r²SCAN run on monoclinic intermetallic La2Ni2GaAl (Pm) finished: energy above hull = 47 meV/atom, cohesive energy = 4.46 eV/atom, states at Fermi level = 0.75 per eV per atom, unenhanced Sommerfeld coefficient = 10.68 mJ/(mol K²), density = 6.86 g/cm³
r2SCAN+rVV10 run on Ca2Rh (I4/mmm) finished: energy above hull = 40 meV/atom, cohesive energy = 3.70 eV/atom, states at Fermi level = 0.49 per eV per atom, unenhanced Sommerfeld coefficient = 3.45 mJ/(mol K²), density = 3.83 g/cm³
r²SCAN run on tetragonal intermetallic TiRh2Zn (P4/mmm) finished: energy above hull = 51 meV/atom, cohesive energy = 5.06 eV/atom, states at Fermi level = 0.12 per eV per atom, unenhanced Sommerfeld coefficient = 1.16 mJ/(mol K²), density = 9.60 g/cm³
r²SCAN run on Ba3Ag4Al2 (C2/m) finished: energy above hull = 55 meV/atom, cohesive energy = 2.99 eV/atom, states at Fermi level = 0.51 per eV per atom, unenhanced Sommerfeld coefficient = 10.89 mJ/(mol K²), density = 5.63 g/cm³
r2SCAN+rVV10 run on EuPaAs2 (R-3m) finished: energy above hull = 3 meV/atom, cohesive energy = 5.26 eV/atom, states at Fermi level = 0.93 per eV per atom, unenhanced Sommerfeld coefficient = 8.76 mJ/(mol K²), density = 8.48 g/cm³, formation energy with spin-orbit coupling = -1.436 eV/atom
r2SCAN+rVV10 run on monoclinic rhodium iridium antimonide (RhIrSb6) (C2/m) finished: energy above hull = 0.0 meV/atom, cohesive energy = 4.19 eV/atom, states at Fermi level = 0.001 per eV per atom, unenhanced Sommerfeld coefficient = 0.016 mJ/(mol K²), density = 8.51 g/cm³, formation energy with spin-orbit coupling = -0.404 eV/atom
r²SCAN run on monoclinic intermetallic RuPd2Pt8 (C2/m) finished: energy above hull = 11 meV/atom, cohesive energy = 5.47 eV/atom, states at Fermi level = 1.24 per eV per atom, unenhanced Sommerfeld coefficient = 32.0 mJ/(mol K²), density = 18.68 g/cm³, formation energy with spin-orbit coupling = -0.018 eV/atom
r2SCAN+U run on rhombohedral Cr2(PO4)3 (R-3) finished: energy above hull = 77 meV/atom, states at Fermi level = 0.26 per eV per atom, unenhanced Sommerfeld coefficient = 10.5 mJ/(mol K²), density = 3.09 g/cm³
r²SCAN run on Ba2PtZn3Ga4 (P-4m2) finished: energy above hull = 59 meV/atom, cohesive energy = 3.03 eV/atom, states at Fermi level = 0.41 per eV per atom, unenhanced Sommerfeld coefficient = 9.6 mJ/(mol K²), density = 7.20 g/cm³, formation energy with spin-orbit coupling = -0.474 eV/atom
r²SCAN run on Zr6Ga2C (P21/c) finished: energy above hull = 98 meV/atom, cohesive energy = 5.78 eV/atom, states at Fermi level = 0.79 per eV per atom, unenhanced Sommerfeld coefficient = 16.83 mJ/(mol K²), density = 6.50 g/cm³
r2SCAN+rVV10 run on BaCu2BiSb (P4/nmm) finished: energy above hull = 23 meV/atom, cohesive energy = 3.67 eV/atom, states at Fermi level = 0.31 per eV per atom, unenhanced Sommerfeld coefficient = 3.70 mJ/(mol K²), density = 8.18 g/cm³, formation energy with spin-orbit coupling = -0.486 eV/atom
r²SCAN run on tetragonal intermetallic V2PdGa (P4/mmm) finished: energy above hull = 28 meV/atom, cohesive energy = 4.43 eV/atom, states at Fermi level = 0.47 per eV per atom, unenhanced Sommerfeld coefficient = 4.44 mJ/(mol K²), density = 8.12 g/cm³
r²SCAN run on AgF (I4/mmm) finished: energy above hull = 61 meV/atom, cohesive energy = 2.97 eV/atom, states at Fermi level = 0.11 per eV per atom, unenhanced Sommerfeld coefficient = 0.54 mJ/(mol K²), density = 6.83 g/cm³; vs lab value: AgF (NaCl type, Fm-3m): cohesive energy 135.5 kcal/mol; AgF (rock salt (B1), Fm-3m): density 7.076 g/cm³
r²SCAN run on CeCuSn (P63/mmc) finished: energy above hull = 9 meV/atom, cohesive energy = 4.31 eV/atom, states at Fermi level = 0.15 per eV per atom, unenhanced Sommerfeld coefficient = 1.08 mJ/(mol K²), density = 7.30 g/cm³, formation energy with spin-orbit coupling = -0.596 eV/atom
r²SCAN run on cubic BaSrHfNbO6 (F-43m) finished: energy above hull = 54 meV/atom, cohesive energy = 6.70 eV/atom, states at Fermi level = 0.24 per eV per atom, unenhanced Sommerfeld coefficient = 5.6 mJ/(mol K²), density = 7.09 g/cm³, formation energy with spin-orbit coupling = -3.329 eV/atom
r²SCAN run on ScCuSn2 (Cmcm) finished: energy above hull = 295 meV/atom, cohesive energy = 3.77 eV/atom, states at Fermi level = 0.37 per eV per atom, unenhanced Sommerfeld coefficient = 3.52 mJ/(mol K²), density = 6.69 g/cm³, formation energy with spin-orbit coupling = -0.160 eV/atom
r²SCAN run on tetragonal intermetallic ZrVPt6 (P4/mmm) finished: energy above hull = 21 meV/atom, cohesive energy = 6.36 eV/atom, states at Fermi level = 0.47 per eV per atom, unenhanced Sommerfeld coefficient = 8.88 mJ/(mol K²), density = 17.47 g/cm³, formation energy with spin-orbit coupling = -0.776 eV/atom
r²SCAN run on tetragonal intermetallic Zn8Al (I4/mmm) finished: energy above hull = 34 meV/atom, cohesive energy = 1.67 eV/atom, states at Fermi level = 0.28 per eV per atom, unenhanced Sommerfeld coefficient = 5.85 mJ/(mol K²), density = 6.96 g/cm³
r²SCAN run on CaCo3P2 (C2/m) finished: energy above hull = 64 meV/atom, cohesive energy = 4.49 eV/atom, states at Fermi level = 0.34 per eV per atom, unenhanced Sommerfeld coefficient = 4.86 mJ/(mol K²), density = 5.67 g/cm³
r²SCAN run on tetragonal intermetallic Sr2InAl (P4/mmm) finished: energy above hull = 102 meV/atom, cohesive energy = 2.72 eV/atom, states at Fermi level = 0.52 per eV per atom, unenhanced Sommerfeld coefficient = 4.88 mJ/(mol K²), density = 4.10 g/cm³
r²SCAN run on tetragonal La2Nb2O5Se2 (I4/mmm) finished: energy above hull = 94 meV/atom, cohesive energy = 6.43 eV/atom, states at Fermi level = 0.19 per eV per atom, unenhanced Sommerfeld coefficient = 5.0 mJ/(mol K²), density = 5.89 g/cm³
r²SCAN run on tetragonal lanthanum nickel gallium silicide (La2Ni3GaSi4) (P-4m2) finished: energy above hull = 9 meV/atom, cohesive energy = 5.08 eV/atom, states at Fermi level = 0.38 per eV per atom, unenhanced Sommerfeld coefficient = 9.0 mJ/(mol K²), density = 6.37 g/cm³
r²SCAN run on monoclinic intermetallic Sr5Cu2Zn5 (C2/m) finished: energy above hull = 58 meV/atom, cohesive energy = 2.14 eV/atom, states at Fermi level = 0.59 per eV per atom, unenhanced Sommerfeld coefficient = 16.7 mJ/(mol K²), density = 4.51 g/cm³
r²SCAN run on tetragonal intermetallic MgZrPt4Zn2 (P4/mmm) finished: energy above hull = 38 meV/atom, cohesive energy = 4.97 eV/atom, states at Fermi level = 0.29 per eV per atom, unenhanced Sommerfeld coefficient = 5.44 mJ/(mol K²), density = 13.58 g/cm³, formation energy with spin-orbit coupling = -0.808 eV/atom